When YFe₄Ge₂ (P4₂/mnm, no. 136) is calculated with r2SCAN meta-GGA, the rms vibrational amplitude of yttrium along a single axis at T = 298 K is 0.081 Å, the rms vibrational amplitude of iron along a single axis at T = 298 K is 0.090 Å and the rms vibrational amplitude of germanium along a single axis at T = 298 K is 0.085 Å.
When Ca₂CuO₂Br₂ (I4/mmm, no. 139) (at 300 K) is calculated with r²SCAN+rVV10, the median mean free path of heat-carrying phonons is 9.1 nm, the median group velocity of heat-carrying phonons is 2.6 km/s and the κ-weighted median phonon relaxation time is 3.4 ps.
When Ba₂CeO₄ (Pbam, no. 55) is calculated with r2SCAN meta-GGA, the E_form is -3.25 eV/atom.
When LaIrAuGe₂ (P4/nmm, no. 129) is calculated with r2SCAN meta-GGA (remark: metallic, and in good metals electrons carry most of the heat), the B/G ratio is 3.17, the longitudinal sound velocity is 4.05 km/s, the shear-wave speed cs is 1.91 km/s, the average elastic wave velocity vm is 2.15 km/s, the Debye temperature is 236 K and the minimum phonon thermal conductivity is 0.60 W/mK.
We ran r2SCAN meta-GGA on ZnCu2SiS4 (Pmn21) (remark: without LO-TO splitting) and found that its top zone-centre optical mode is 516 cm-1.
We ran r2SCAN meta-GGA on YMg2Au2Ga2 (R-3m) and found that its intraband plasma frequency is 5.13 eV, its Fermi velocity vF (rms) is 6.17 ×10⁵ m/s, its product of electrical resistivity ρ and carrier mean free path λ is 12.2 ×10⁻¹⁶ Ω m², its lowest plasma frequency ωp is 4.90 eV, its Drude plasma energy (maximum over directions) is 5.24 eV and its electrical resistivity times electron mean free path (ρ·λ) for transport along the best axis is 12.1 ×10⁻¹⁶ Ω m².
We ran r2SCAN meta-GGA on TiVGeN (P-3m1) and found that its Ti 3d orbital occupancy per atom is 2.8, its Ti 3d-band center vs. EF (occupied states) is -2.93 eV, its V 3d orbital occupancy per atom is 3.8, its V 3d-band center vs. EF (occupied states) is -2.75 eV, its Ge 4s orbital occupancy per atom is 1.5 and its Ge 4s-band center vs. EF (occupied states) is -9.19 eV.
When Ba₃LaBiS₆ (R-3c, no. 167) (at 300 K) is calculated with r²SCAN+rVV10, the median mean free path of heat-carrying phonons is 22 nm, the median group velocity of heat-carrying phonons is 2.1 km/s and the κ-weighted median phonon relaxation time is 9.9 ps.